Simulation summary

Crystal	Symmetry	System	Method	Remark	Result	experiment
Pb2Sn2Se2TeS	Cm, no. 8	ε_[010] = +1.6%, uniaxial	PET-OMAD-S (machine-learned potential)	-	lowest optical phonon at the zone centre (negative if imaginary) 16.13 cm⁻¹	-
Ca2CoIrO6	P2_1/c, no. 14	-	r2SCAN+U	-	net magnetic moment 0.0 μB per atom	-
PtInTe4	C2/m, no. 12	-	r2SCAN+rVV10	-	plasma frequency 3.55 eV; rms Fermi velocity 5.90 ×10⁵ m/s; resistivity times mean free path 24.1 ×10⁻¹⁶ Ω m²; lowest plasma frequency 3.29 eV; highest plasma frequency 3.98 eV; resistivity times mean free path along best axis 19.9 ×10⁻¹⁶ Ω m²	-
HfZrO4	P2_1, no. 4	4/4 superlattice	r2SCAN	-	volume 11 Å³ per atom	-
InS	Pnnm, no. 58	hole-type charge carriers	HSE06 + spin-orbit coupling	-	Seebeck coefficient at 300 K (doping 1e+18 per cm³) 491 μV/K; Seebeck coefficient at 300 K (doping 1e+19 per cm³) 296 μV/K; Seebeck coefficient at 300 K (doping 1e+20 per cm³) 123 μV/K; Seebeck coefficient at 300 K (doping 1e+21 per cm³) 31 μV/K	-
CaMg4S5	C2/m	-	r2SCAN	-	shear modulus 51.1 GPa; Young's modulus 125 GPa; Poisson ratio 0.22; density 2.64 g/cm³; hydrostatic bulk modulus 74.2 GPa; universal anisotropy index 0.00	-
CsCl-type GdAl	Pm-3m	-	r2SCAN	-	largest spin moment within a sphere 7.28 μB	-
C4H9FeN2O2S	C2/m, no. 12	-	r2SCAN+rVV10	-	electron density of states mass 19 m_e; effective density of conduction states at 300 K 2e+21 per cm³; distance to the next conduction band of its spin 0.38 eV; hole mass 31 m_e; hole density of states mass 12 m_e; effective density of valence states at 300 K 1.1e+21 per cm³	-
CoAuS2	P6_3/mmc, no. 194	-	r2SCAN	-	mean on site force constant (Co) 289 N/m; mean on site force constant (Au) 112 N/m; mean on site force constant (S) 229 N/m	-
La2SiO5 (010) deposited on Te3SeO8 (001)	-	-	r2SCAN+rVV10 with HSE06 band edges	-	valence offset (film less substrate) -0.16 eV; conduction offset (film less substrate) 2.17 eV	-
Fr2US3	C2/m, no. 12	-	r2SCAN+rVV10 shifted to the HSE06 gap	-	refractive index at long wavelengths 2.11; electronic permittivity 4.43; refractive index at 589 nm 2.21; birefringence at long wavelengths 0.105; birefringence at 589 nm 0.181; onset of direct absorption at 1 per μm 2.63 eV	-
CdHgSeTe	Pm, no. 6	-	Stillinger-Weber (force field)	-	lowest optical phonon at the zone centre (negative if imaginary) 46.76 cm⁻¹	-
ScZrP	P4/nmm, no. 129	-	MS-PBEl	-	density of states within about 0.2 eV of the Fermi level 0.880 states/eV per atom	-
rock-salt LiI	-	-	r2SCAN	-	static dielectric constant 19	static permittivity 16.85
pyrite-type CoTe2	-	double counting: fixed, bands: r2scan, kelvin: 600	r2SCAN+DMFT at 600 K with a fixed double counting	-	magnetic ions' share of the states at the poorer edge of the gap by DMFT, taken as 0 if there is no gap or a wide band sets it 0.00 %	-
Ba3TaAs3O	Pnma, no. 62	-	HSE06	-	theoretical least direct gap 1.68 eV; theoretical band gap with spin-orbit coupling 1.61 eV; theoretical least direct gap with spin-orbit coupling 1.65 eV	-
Pm-3m BaNbO3(100) on Im-3m K(100)	-	-	r2SCAN+rVV10	-	work of separation 0.84 J/m²; shortest distance across 2.71 Å; contact potential 0.38 eV	-
Li4YNp3Se8	R-3m, no. 166	-	r2SCAN	-	energy above hull 11 meV/atom; cohesive energy 4.54 eV/atom; density 6.22 g/cm³; formation energy with spin-orbit coupling -1.764 eV/atom	-
Sn5BiSb4	I4/mmm, no. 139	-	r2SCAN+rVV10	-	bulk modulus 59 GPa	-
Ba2ZnSi2O7	C2/c, no. 15	-	r2SCAN	-	formation energy -3.0 eV per atom	-
ilmenite-type AgBiO3	-	-	r2SCAN + spin-orbit coupling	The undoped crystal's own electrons and holes change the coefficient by 10 μV/K or more up to 10²¹ per cm³ at 300 K, up to 10²¹ at 600 K and up to 10²¹ at 900 K, and the second set's often at heavier doping and lower temperature too. Those values, of which some even have their sign reversed, hang on the overlap, and on giving electrons and holes the same relaxation time. r2SCAN can close a real gap. HSE06 gives these bands no gap	undoped Seebeck coefficient with scattering by density of states (300 K) -78 μV/K; undoped Seebeck coefficient with scattering by density of states (600 K) -67 μV/K; undoped Seebeck coefficient with scattering by density of states (900 K) -57 μV/K	-
Zr3P (023)	Cmcm, no. 63	-	r2SCAN	-	work function 3.8 eV	-
CaMnGe	P4/nmm	-	r2SCAN	-	thermal pressure at 300 K (a) 2.4 MPa/K; thermal pressure at 300 K (b) 2.4 MPa/K; thermal pressure at 300 K (c) 2.2 MPa/K	-
Ag2HgGeTe3Se	Cm, no. 8	free carriers (electrons)	r2SCAN + spin-orbit coupling	The undoped crystal's own electrons and holes change the coefficient by 10 μV/K or more up to 10¹⁸ per cm³ at 300 K, up to 10¹⁹ at 600 K and up to 10¹⁹ at 900 K, and the second set's often at heavier doping and lower temperature too. Those values hang on the gap, and on giving electrons and holes the same relaxation time. r2SCAN usually makes a gap too narrow. HSE06 gives these bands a gap of 0.38 eV	Seebeck coefficient at 300 K (doping 1e+18 per cm³) -198 μV/K; Seebeck coefficient at 300 K (doping 1e+19 per cm³) -141 μV/K; Seebeck coefficient at 300 K (doping 1e+20 per cm³) -65 μV/K	-